Computed values

crystal & functional & remark & barrier height ΦBn [eV] & barrier height ΦBp [eV] \\
\hline
CaAu5 on c-BN(001) & r2SCAN with HSE06 band edges & this method failed its lab check & 3.81 & 1.97 \\
Im-3m Fe(110) on P-1 Fe3Al2Si3(001) & r2SCAN+rVV10 with HSE06 band edges & this method failed a lab check: a barrier's change between two metals on one substrate & 0.816 & 0.188 \\
R-3m PdCoO2(0001) on Pa-3 PtP2(100) & r2SCAN+rVV10 with HSE06 band edges & this method failed a lab check: a barrier's change between two metals on one substrate & 1.22 & 0.542 \\
P2_1/m PbTi3O7(001) covered by I4/m Nb5Te4(100), lattice match 2 & r2SCAN+rVV10 with HSE06 band edges & this method failed a lab check: a barrier's change between two metals on one substrate & 0.576 & 2.71 \\